Simulation summary

With HSE06+SOC, we obtain for hole carriers in rhombohedral CdIn4As4S (R3m) a thermopower S with 1e+18 carriers/cm³ at 600 K of 369 μV/K, a thermopower S with 1e+19 carriers/cm³ at 600 K of 259 μV/K, a thermopower S with 1e+20 carriers/cm³ at 600 K of 123 μV/K and a thermopower S with 1e+21 carriers/cm³ at 600 K of 53 μV/K. With HSE06+SOC, we obtain for electrons in CdIn2SnAs4 (I-42m) a thermopower S with 1e+18 carriers/cm³ at 600 K of -162 μV/K and a thermopower S with 1e+19 carriers/cm³ at 600 K of -65 μV/K. With r2SCAN+SOC, we obtain for electrons in HgTe (F-43m) (remark: The undoped crystal's own electrons and holes change the coefficient by 10 μV/K or more up to 10¹⁸ per cm³ at 300 K, up to 10¹⁹ at 600 K and up to 10¹⁹ at 900 K, and the second set's often at heavier doping and lower temperature too. Those values hang on the gap, and on giving electrons and holes the same relaxation time. r2SCAN can close a real gap. HSE06 gives these bands no gap) a thermopower S with 1e+18 carriers/cm³ at 600 K of -48 μV/K, a thermopower S with 1e+19 carriers/cm³ at 600 K of -89 μV/K and a thermopower S with 1e+20 carriers/cm³ at 600 K of -54 μV/K. Calculations on holes in 3C-SiC (F-43m) with HSE06+SOC yield a thermopower S with 1e+18 carriers/cm³ at 600 K of 713 μV/K, a thermopower S with 1e+19 carriers/cm³ at 600 K of 515 μV/K, a thermopower S with 1e+20 carriers/cm³ at 600 K of 318 μV/K and a thermopower S with 1e+21 carriers/cm³ at 600 K of 134 μV/K. Calculations on negative charge carriers (e⁻) in orthorhombic SnGeS2 (Pmc21) with HSE06+SOC yield a thermopower S with 1e+18 carriers/cm³ at 600 K of -567 μV/K, a thermopower S with 1e+19 carriers/cm³ at 600 K of -370 μV/K, a thermopower S with 1e+20 carriers/cm³ at 600 K of -185 μV/K and a thermopower S with 1e+21 carriers/cm³ at 600 K of -76 μV/K. Calculations on holes in Mg3Hf2TiN6 (C2/m) with HSE06+SOC yield a thermopower S with 1e+18 carriers/cm³ at 600 K of 631 μV/K, a thermopower S with 1e+19 carriers/cm³ at 600 K of 435 μV/K, a thermopower S with 1e+20 carriers/cm³ at 600 K of 258 μV/K and a thermopower S with 1e+21 carriers/cm³ at 600 K of 125 μV/K. Calculations on hole carriers in hexagonal CsSmS2 (P63/mmc) with r2SCAN+SOC yield a thermopower S with 1e+18 carriers/cm³ at 600 K of 691 μV/K, a thermopower S with 1e+19 carriers/cm³ at 600 K of 494 μV/K, a thermopower S with 1e+20 carriers/cm³ at 600 K of 300 μV/K and a thermopower S with 1e+21 carriers/cm³ at 600 K of 139 μV/K. Calculations on hole carriers in orthorhombic CsB3O5 (P212121) with r2SCAN+SOC (remark: The holes are so heavy that they may hop rather than move in bands, which the calculation assumes) yield a thermopower S with 1e+18 carriers/cm³ at 600 K of 814 μV/K, a thermopower S with 1e+19 carriers/cm³ at 600 K of 615 μV/K, a thermopower S with 1e+20 carriers/cm³ at 600 K of 417 μV/K and a thermopower S with 1e+21 carriers/cm³ at 600 K of 220 μV/K. With r2SCAN+SOC, we obtain for negative charge carriers (e⁻) in monoclinic Cu2HgSiSe3S (Cm) (remark: The undoped crystal's own electrons and holes change the coefficient by 10 μV/K or more up to 10¹⁸ per cm³ at 600 K and up to 10¹⁹ at 900 K, and the second set's often at heavier doping and lower temperature too. Those values hang on the gap, and on giving electrons and holes the same relaxation time. r2SCAN usually makes a gap too narrow. HSE06 gives these bands a gap of 1.05 eV) a thermopower S with 1e+18 carriers/cm³ at 600 K of -251 μV/K, a thermopower S with 1e+19 carriers/cm³ at 600 K of -152 μV/K and a thermopower S with 1e+20 carriers/cm³ at 600 K of -100 μV/K. Calculations on negative charge carriers (e⁻) in orthorhombic Ca2MgMoN4 (Pmn21) with HSE06+SOC yield a thermopower S with 1e+18 carriers/cm³ at 600 K of -728 μV/K, a thermopower S with 1e+19 carriers/cm³ at 600 K of -530 μV/K, a thermopower S with 1e+20 carriers/cm³ at 600 K of -333 μV/K and a thermopower S with 1e+21 carriers/cm³ at 600 K of -145 μV/K. Calculations on hole carriers in tetragonal BaSrAg2S2F2 (P4mm) with r2SCAN+SOC yield a thermopower S with 1e+18 carriers/cm³ at 600 K of 702 μV/K, a thermopower S with 1e+19 carriers/cm³ at 600 K of 503 μV/K, a thermopower S with 1e+20 carriers/cm³ at 600 K of 305 μV/K and a thermopower S with 1e+21 carriers/cm³ at 600 K of 112 μV/K. With HSE06+SOC, we obtain for hole carriers in trigonal Ge3Te2Se (P3m1) a thermopower S with 1e+18 carriers/cm³ at 600 K of 484 μV/K, a thermopower S with 1e+19 carriers/cm³ at 600 K of 347 μV/K, a thermopower S with 1e+20 carriers/cm³ at 600 K of 166 μV/K and a thermopower S with 1e+21 carriers/cm³ at 600 K of 72 μV/K. With r2SCAN+SOC, we obtain for electrons in Mg2SnS4 (Pnma) a thermopower S with 1e+18 carriers/cm³ at 600 K of -659 μV/K, a thermopower S with 1e+19 carriers/cm³ at 600 K of -461 μV/K, a thermopower S with 1e+20 carriers/cm³ at 600 K of -266 μV/K and a thermopower S with 1e+21 carriers/cm³ at 600 K of -84 μV/K. Calculations on negative charge carriers (e⁻) in tetragonal CuIn2AsS2 (I-4m2) with r2SCAN+SOC (remark: The undoped crystal's own electrons and holes change the coefficient by 10 μV/K or more up to 10¹⁸ per cm³ at 300 K, up to 10¹⁹ at 600 K and up to 10¹⁹ at 900 K, and the second set's often at heavier doping and lower temperature too. Those values hang on the overlap, and on giving electrons and holes the same relaxation time. r2SCAN can close a real gap) yield a thermopower S with 1e+18 carriers/cm³ at 600 K of -54 μV/K, a thermopower S with 1e+19 carriers/cm³ at 600 K of -75 μV/K and a thermopower S with 1e+20 carriers/cm³ at 600 K of -49 μV/K. Calculations on negative charge carriers (e⁻) in tetragonal Ho2Be2SiO7 (P-421m) with hybrid DFT (HSE06) yield a thermopower S with 1e+18 carriers/cm³ at 600 K of -506 μV/K, a thermopower S with 1e+19 carriers/cm³ at 600 K of -311 μV/K and a thermopower S with 1e+20 carriers/cm³ at 600 K of -134 μV/K. Calculations on negative charge carriers (e⁻) in triclinic NaSn(C2O4)F·H2O (P-1) with HSE06+SOC yield a thermopower S with 1e+18 carriers/cm³ at 600 K of -757 μV/K, a thermopower S with 1e+19 carriers/cm³ at 600 K of -559 μV/K, a thermopower S with 1e+20 carriers/cm³ at 600 K of -360 μV/K and a thermopower S with 1e+21 carriers/cm³ at 600 K of -158 μV/K.